Computed values

When Cs2MnCl4 in P21/m is calculated with r2SCAN+U+rVV10, the nearest neighbours (Mn–Cl) is 2.34 Å and the nearest neighbours (Cs–Cl) is 3.38 Å. We ran DFT (r2SCAN) on Ca2Pd3Si in R-3m, No. 166 and found that its nearest neighbours (Pd–Si) is 2.58 Å and its nearest neighbours (Ca–Pd) is 2.95 Å. We ran r2SCAN+rVV10 on C11H13NO3 in P-1, No. 2 and found that its nearest neighbours (H–O) is 1.01 Å, its nearest neighbours (H–N) is 1.02 Å, its nearest neighbours (C–H) is 1.08 Å, its nearest neighbours (C–O) is 1.23 Å and its nearest neighbours (C–C) is 1.39 Å. When TaTiZn in Cmme, No. 67 is calculated with DFT (r2SCAN), the nearest neighbours (Zn–Zn) is 2.62 Å, the nearest neighbours (Ti–Zn) is 2.75 Å and the nearest neighbours (Ta–Ta) is 2.77 Å. When Cl6Fr2ScTl in Fm-3m, No. 225 is calculated with r2SCAN+rVV10, the nearest neighbours (Sc–Cl) is 2.48 Å, the nearest neighbours (Tl–Cl) is 3.01 Å and the nearest neighbours (Fr–Cl) is 3.89 Å. When AgF7Rb3 in P4/mbm, No. 127 is calculated with DFT (r2SCAN), the nearest neighbours (Ag–F) is 1.90 Å and the nearest neighbours (Rb–F) is 2.74 Å. When LaRh2Ir in R-3m is calculated with DFT (r2SCAN), the nearest neighbours (Rh–Ir) is 2.61 Å, the nearest neighbours (La–Ir) is 3.09 Å and the nearest neighbours (La–Rh) is 3.09 Å. When BeCl6GeRb2 in R3m, No. 160 is calculated with r2SCAN+rVV10, the nearest neighbours (Be–Cl) is 1.92 Å, the nearest neighbours (Ge–Cl) is 2.35 Å and the nearest neighbours (Rb–Cl) is 3.44 Å. When Ni3IrTe8 in C2/m is calculated with r2SCAN+rVV10, the nearest neighbours (Ni–Te) is 2.57 Å and the nearest neighbours (Ir–Te) is 2.63 Å. We ran DFT (r2SCAN) on Au2Al in Cmc21 and found that its nearest neighbours (Au–Al) is 2.61 Å. We ran DFT (r2SCAN) on FePd2Rh in P4mm, No. 99 and found that its nearest neighbours (Fe–Rh) is 2.54 Å, its nearest neighbours (Fe–Pd) is 2.62 Å and its nearest neighbours (Rh–Pd) is 2.78 Å. When Cl6FK3Mg2 in I4/mmm, No. 139 is calculated with r2SCAN+rVV10, the nearest neighbours (Mg–F) is 1.92 Å, the nearest neighbours (Mg–Cl) is 2.49 Å and the nearest neighbours (K–Cl) is 3.04 Å. We ran DFT (r2SCAN) on AlMnW in I4mm, No. 107 and found that its nearest neighbours (W–Mn) is 2.49 Å and its nearest neighbours (Mn–Al) is 2.57 Å. When At6Fr2NaYb in Fm-3m, No. 225 is calculated with r2SCAN+rVV10, the nearest neighbours (Yb–At) is 3.08 Å, the nearest neighbours (Na–At) is 3.13 Å and the nearest neighbours (Fr–At) is 4.39 Å. We ran r2SCAN+rVV10 on CdCl5K2Rb in Immm, No. 71 and found that its nearest neighbours (Cd–Cl) is 2.52 Å, its nearest neighbours (K–Cl) is 3.04 Å and its nearest neighbours (Rb–Cl) is 3.65 Å. When PtSY2 in Cmcm, No. 63 is calculated with DFT (r2SCAN), the nearest neighbours (Y–S) is 2.78 Å and the nearest neighbours (Y–Pt) is 2.83 Å. When C15H18O5S2 in Cc, No. 9 is calculated with r2SCAN+rVV10, the nearest neighbours (C–H) is 1.08 Å, the nearest neighbours (C–O) is 1.21 Å, the nearest neighbours (C–C) is 1.34 Å and the nearest neighbours (O–S) is 1.44 Å. When Ag3CeI8 in R-3m, No. 166 is calculated with r2SCAN+rVV10, the nearest neighbours (Ag–I) is 2.88 Å and the nearest neighbours (Ce–I) is 3.03 Å. We ran r2SCAN+rVV10 on C13H21NO3 in P21, No. 4 and found that its nearest neighbours (C–H) is 1.09 Å, its nearest neighbours (C–O) is 1.21 Å and its nearest neighbours (C–N) is 1.36 Å. When AlCuTi in Cmcm, No. 63 is calculated with DFT (r2SCAN), the nearest neighbours (Cu–Al) is 2.56 Å and the nearest neighbours (Ti–Cu) is 2.57 Å. When RhSbO4 in P21/c is calculated with DFT (r2SCAN), the nearest neighbours (Sb–O) is 1.96 Å and the nearest neighbours (Rh–O) is 2.03 Å. We ran r2SCAN+rVV10 on KInSbH in R3m and found that its nearest neighbours (In–H) is 1.82 Å, its nearest neighbours (K–H) is 2.81 Å and its nearest neighbours (In–Sb) is 2.82 Å. We ran DFT (r2SCAN) on AgAs4Ir3La2 in P-4m2, No. 115 and found that its nearest neighbours (Ir–As) is 2.46 Å, its nearest neighbours (Ag–As) is 2.62 Å and its nearest neighbours (La–As) is 3.28 Å. We ran DFT (r2SCAN) on AuF6In in P41212, No. 92 and found that its nearest neighbours (Au–F) is 1.92 Å and its nearest neighbours (In–F) is 2.04 Å. We ran DFT (r2SCAN) on AgSr2Zn in Fm-3m, No. 225 and found that its nearest neighbours (Sr–Ag) is 3.37 Å and its nearest neighbours (Sr–Zn) is 3.37 Å. When Sr2H3F in Pmc21 is calculated with DFT (r2SCAN), the nearest neighbours (Sr–H) is 2.40 Å and the nearest neighbours (Sr–F) is 2.53 Å. We ran r2SCAN+U on SrZnV(PO4)2 in P-1 and found that its nearest neighbours (P–O) is 1.50 Å, its nearest neighbours (Zn–O) is 1.93 Å, its nearest neighbours (V–O) is 2.10 Å and its nearest neighbours (Sr–O) is 2.54 Å. When B2FeRuY in I-4m2, No. 119 is calculated with DFT (r2SCAN), the nearest neighbours (Fe–B) is 2.14 Å, the nearest neighbours (Ru–B) is 2.14 Å and the nearest neighbours (Y–B) is 2.90 Å. When AuO8P2U in C2/m, No. 12 is calculated with r2SCAN+U, the nearest neighbours (P–O) is 1.50 Å, the nearest neighbours (Au–O) is 2.01 Å and the nearest neighbours (U–O) is 2.14 Å. We ran r2SCAN+rVV10 on C12H12CdO6 in C2/c, No. 15 and found that its nearest neighbours (H–O) is 0.98 Å, its nearest neighbours (H–C) is 1.08 Å, its nearest neighbours (C–O) is 1.27 Å, its nearest neighbours (C–C) is 1.34 Å and its nearest neighbours (Cd–O) is 2.21 Å. When YCo3Si2 in Imma is calculated with DFT (r2SCAN), the nearest neighbours (Co–Si) is 2.27 Å and the nearest neighbours (Y–Co) is 2.94 Å. When RhScY in P21/m, No. 11 is calculated with DFT (r2SCAN), the nearest neighbours (Sc–Rh) is 2.60 Å and the nearest neighbours (Y–Rh) is 2.83 Å.